Mo2MnB4 (Immm) / DFT (r2SCAN) / cell volume: 131.9 Å³ / number of formula units Z: 2 / volume per atom: 9.420 Å³
Bi4Sb2S9 (Cm) / r²SCAN+D3(BJ) / cell volume (Z = 2): 764.8 Å³
Mg3Hg4Cd8SnS16 (P-4m2) / HSEsol / cell volume: 790.7 Å³ / number of formula units Z: 1
Ti₃Si (Cmcm) / DFT (PBEsol) / cell volume (16 atoms): 240.6 Å³ / volume per atom: 15.04 Å³
Pt₂CoAl (P4/mmm) / DFT (PBEsol) / cell volume: 53.86 Å³ / number of atoms in the cell: 4
CdSe (P3121) / PET-OMAD-S (machine-learned potential) / cell volume: 148.1 Å³ / number of formula units Z: 3
GaAlNP (P2221) / DFT (r2SCAN) / cell volume (8 atoms): 121.1 Å³
NaLaO₂ (I4₁/amd) / DFT (PBEsol) / cell volume (16 atoms): 258.2 Å³
Pd₅Mg (P6̄2m) / HSEsol / cell volume (6 atoms): 88.18 Å³
ScIr₂Ga (Fm3̄m) / hybrid DFT (HSE06) / cell volume (Z = 4): 238.6 Å³ / volume per atom: 14.91 Å³
Ba₄Ca₃ScSb₄ (I4̄2m) / DFT (r2SCAN) / cell volume: 866.7 Å³ / number of atoms in the cell: 24
Ag3PdZn2Si4 (C2) / HSE12 / cell volume: 350.1 Å³ / number of atoms in the cell: 20